Calculated properties

crystal	space group	system	method	remark	result
natroxalate (Na₂C₂O₄)	-	absolute temperature 300 K	DFT (r2SCAN)	-	lattice thermal conductivity κl in the c direction 1.7 W/m-K
TlNbOBr₄	C2	absolute temperature 300 K	r²SCAN+rVV10	-	phonon thermal conductivity 0.97 W/m-K; lattice contribution to thermal conductivity in the isotopically pure limit 0.98 W/m-K; phonon thermal conductivity for a grain size of 100 nm 0.88 W/m-K; lattice thermal diffusivity 0.68 mm²/s; volumetric heat capacity at constant volume 1.42 MJ/(m³ K); heat-capacity-weighted phonon–phonon linewidth in per cent of frequency 5.9
Y4N2S3	C2/m	at 300 K	DFT (r2SCAN)	-	phonon thermal conductivity 9.3 W/m-K; lattice contribution to thermal conductivity in the isotopically pure limit 9.3 W/m-K; phonon thermal conductivity for a grain size of 100 nm 5.6 W/m-K; lattice thermal diffusivity 5.5 mm²/s; volumetric heat capacity at constant volume 1.68 MJ/(m³ K); heat-capacity-weighted phonon–phonon linewidth in per cent of frequency 1.0
Al2WO6	P-31m	at 300 K	DFT (r2SCAN)	-	phonon thermal conductivity 23 W/m-K; lattice contribution to thermal conductivity in the isotopically pure limit 23 W/m-K; phonon thermal conductivity for a grain size of 100 nm 13 W/m-K; lattice thermal diffusivity 7.6 mm²/s; volumetric heat capacity at constant volume 3.00 MJ/(m³ K); heat-capacity-weighted phonon–phonon linewidth in per cent of frequency 0.84
Cr₂Te₂BrCl	Pmm2	absolute temperature 300 K	r²SCAN+rVV10	metallic, and in good metals electrons carry most of the heat; the lattice part leaves out scattering by electrons, so may be too high	phonon thermal conductivity 6.9 W/m-K; lattice contribution to thermal conductivity in the isotopically pure limit 7.2 W/m-K; phonon thermal conductivity for a grain size of 100 nm 4.4 W/m-K; lattice thermal diffusivity 4.5 mm²/s; volumetric heat capacity at constant volume 1.54 MJ/(m³ K); heat-capacity-weighted phonon–phonon linewidth in per cent of frequency 1.1
B19 VPt	Pmma	at 600 K	DFT (r2SCAN)	metallic, and in good metals electrons carry most of the heat; by r2SCAN, their part is 27 W/(m K) at 300 K; the lattice part leaves out scattering by electrons, so may be too high	a-axis phonon thermal conductivity κph 5.7 W/m-K; lattice thermal conductivity along the b axis 13 W/m-K; lattice thermal conductivity κl in the c direction 4.8 W/m-K
BaGd₂O₄	Pnma	absolute temperature 600 K	DFT (r2SCAN)	-	phonon thermal conductivity 2.4 W/m-K; lattice contribution to thermal conductivity in the isotopically pure limit 2.4 W/m-K; phonon thermal conductivity for a grain size of 100 nm 2.0 W/m-K; lattice thermal diffusivity 0.96 mm²/s; volumetric heat capacity at constant volume 2.47 MJ/(m³ K); heat-capacity-weighted phonon–phonon linewidth in per cent of frequency 6.0
Ti₃Ni₄Sb₄	I4̄2m	absolute temperature 300 K	DFT (r2SCAN)	-	a-axis phonon thermal conductivity κph 11 W/m-K; lattice thermal conductivity along the b axis 11 W/m-K; lattice thermal conductivity κl in the c direction 11 W/m-K
ZnCoF₄	P2₁/c	absolute temperature 300 K	r²SCAN+U	-	phonon thermal conductivity 7.7 W/m-K; lattice contribution to thermal conductivity in the isotopically pure limit 7.8 W/m-K; phonon thermal conductivity for a grain size of 100 nm 6.1 W/m-K; lattice thermal diffusivity 2.5 mm²/s; volumetric heat capacity at constant volume 3.07 MJ/(m³ K); heat-capacity-weighted phonon–phonon linewidth in per cent of frequency 2.8
β-Nb2C	P-31m	at 600 K	DFT (r2SCAN)	metallic, and in good metals electrons carry most of the heat; by r2SCAN, their part is 20 W/(m K) at 300 K; the lattice part leaves out scattering by electrons, so may be too high	a-axis phonon thermal conductivity κph 20 W/m-K; lattice thermal conductivity along the b axis 20 W/m-K; lattice thermal conductivity κl in the c direction 22 W/m-K
Zn₂FeSbO₆	R3	absolute temperature 600 K	r²SCAN+U	-	a-axis phonon thermal conductivity κph 3.0 W/m-K; lattice thermal conductivity along the b axis 3.0 W/m-K; lattice thermal conductivity κl in the c direction 3.1 W/m-K
SrFe₂(P₂O₇)₂	P1̄	absolute temperature 300 K	r²SCAN+U	-	a-axis phonon thermal conductivity κph 2.7 W/m-K; lattice thermal conductivity along the b axis 3.1 W/m-K; lattice thermal conductivity κl in the c direction 2.1 W/m-K
In₂GeS	I4̄2d	absolute temperature 300 K	r²SCAN+rVV10	-	phonon thermal conductivity 8.4 W/m-K; lattice contribution to thermal conductivity in the isotopically pure limit 8.5 W/m-K; phonon thermal conductivity for a grain size of 100 nm 4.1 W/m-K; lattice thermal diffusivity 5.8 mm²/s; volumetric heat capacity at constant volume 1.43 MJ/(m³ K); heat-capacity-weighted phonon–phonon linewidth in per cent of frequency 0.88
BaLa₂MnSe₅	I4/mcm	absolute temperature 300 K	r²SCAN+rVV10	-	phonon thermal conductivity 0.96 W/m-K; lattice contribution to thermal conductivity in the isotopically pure limit 0.96 W/m-K; phonon thermal conductivity for a grain size of 100 nm 0.80 W/m-K; lattice thermal diffusivity 0.65 mm²/s; volumetric heat capacity at constant volume 1.46 MJ/(m³ K); heat-capacity-weighted phonon–phonon linewidth in per cent of frequency 3.1
ZnTaNbO₆	P2₁2₁2	absolute temperature 300 K	DFT (r2SCAN)	-	phonon thermal conductivity 3.6 W/m-K; lattice contribution to thermal conductivity in the isotopically pure limit 3.7 W/m-K; phonon thermal conductivity for a grain size of 100 nm 2.8 W/m-K; lattice thermal diffusivity 1.3 mm²/s; volumetric heat capacity at constant volume 2.76 MJ/(m³ K); heat-capacity-weighted phonon–phonon linewidth in per cent of frequency 2.2
PtSO₄	P4₂/m	absolute temperature 600 K	DFT (r2SCAN)	-	phonon thermal conductivity 8.9 W/m-K; lattice contribution to thermal conductivity in the isotopically pure limit 9.0 W/m-K; phonon thermal conductivity for a grain size of 100 nm 6.0 W/m-K; lattice thermal diffusivity 3.5 mm²/s; volumetric heat capacity at constant volume 2.58 MJ/(m³ K); heat-capacity-weighted phonon–phonon linewidth in per cent of frequency 2.0
AlSiSe₃	P3̄1m	absolute temperature 300 K	r²SCAN+rVV10	-	a-axis phonon thermal conductivity κph 11 W/m-K; lattice thermal conductivity along the b axis 11 W/m-K; lattice thermal conductivity κl in the c direction 1.7 W/m-K
Na₂ZnB₆O₁₁	C2/c	absolute temperature 300 K	DFT (r2SCAN)	-	lattice thermal conductivity along the b axis 1.1 W/m-K; lattice thermal conductivity κl in the c direction 1.3 W/m-K
LiFeSi₂O₆	P2₁/c	absolute temperature 600 K	r²SCAN+U	-	a-axis phonon thermal conductivity κph 2.1 W/m-K; lattice thermal conductivity along the b axis 2.6 W/m-K; lattice thermal conductivity κl in the c direction 4.0 W/m-K
LaMgCuP2	P3m1	at 300 K	DFT (r2SCAN)	-	phonon thermal conductivity 2.1 W/m-K; lattice contribution to thermal conductivity in the isotopically pure limit 2.1 W/m-K; phonon thermal conductivity for a grain size of 100 nm 1.7 W/m-K; lattice thermal diffusivity 1.1 mm²/s; volumetric heat capacity at constant volume 1.84 MJ/(m³ K); heat-capacity-weighted phonon–phonon linewidth in per cent of frequency 3.4
UP2S7	Fddd	at 600 K	r²SCAN+rVV10	-	a-axis phonon thermal conductivity κph 0.48 W/m-K; lattice thermal conductivity along the b axis 0.73 W/m-K; lattice thermal conductivity κl in the c direction 1.1 W/m-K
Lu5Y3O12	I212121	at 600 K	DFT (r2SCAN)	-	a-axis phonon thermal conductivity κph 5.4 W/m-K; lattice thermal conductivity along the b axis 5.2 W/m-K; lattice thermal conductivity κl in the c direction 5.2 W/m-K
BeCN₂	I4̄m2	absolute temperature 300 K	DFT (r2SCAN)	-	phonon thermal conductivity 59 W/m-K; lattice contribution to thermal conductivity in the isotopically pure limit 59 W/m-K; phonon thermal conductivity for a grain size of 100 nm 38 W/m-K; lattice thermal diffusivity 25 mm²/s; volumetric heat capacity at constant volume 2.36 MJ/(m³ K); heat-capacity-weighted phonon–phonon linewidth in per cent of frequency 0.64
InAl(BO₃)₂	R3̄	absolute temperature 600 K	DFT (r2SCAN)	-	phonon thermal conductivity 8.8 W/m-K; lattice contribution to thermal conductivity in the isotopically pure limit 9.0 W/m-K; phonon thermal conductivity for a grain size of 100 nm 6.3 W/m-K; lattice thermal diffusivity 2.3 mm²/s; volumetric heat capacity at constant volume 3.78 MJ/(m³ K); heat-capacity-weighted phonon–phonon linewidth in per cent of frequency 1.8